DFT results

1. trigonal GaPdLa in P31m, No. 157, Al_{Ga}, on 1 of 9 sublattice sites: r²SCAN+SOC near-Fermi-level density of states (DOS, window half-width ≈ 0.4 eV) 0.584 states/eV per atom
2. monoclinic BiSc5Te4 in C2/m, No. 12, P_{Te} (site 1 of 2), on 1 of 12 sublattice sites: r²SCAN+SOC near-Fermi-level density of states (DOS, window half-width ≈ 0.4 eV) 0.607 states/eV per atom
3. hexagonal Sn3Co2Zr3 in P-62m, No. 189: GGA-PBEsol near-Fermi-level density of states (DOS, window half-width ≈ 0.4 eV) 0.668 states/eV per atom
4. tetragonal Al2CuNiRu2 in P4mm, No. 99: BEEF-vdW near-Fermi-level density of states (DOS, window half-width ≈ 0.4 eV) 0.905 states/eV per atom